| formula | symmetry | functional | result |
|---|---|---|---|
| LiGa2Ge2 | I-42d | r²SCAN | unit-cell volume 395.4 Å³; number of formula units Z 4; volume per atom 19.77 Å³ |
| Au$_2$KGeTe$_4$ | I$\bar{4}$2m | r²SCAN | unit-cell volume 499.7 Å³; number of atoms in the cell 16; volume per atom 31.23 Å³ |
| SnSb$_2$Te$_4$ | R$\bar{3}$m | LDA | unit-cell volume (hexagonal axes) 653.9 Å³; number of formula units Z 3 |
| Al$_3$PtSr$_3$Ge$_2$ | P$\bar{6}$2m | r²SCAN | unit-cell volume (Z = 1) 205.7 Å³; volume per atom 22.85 Å³ |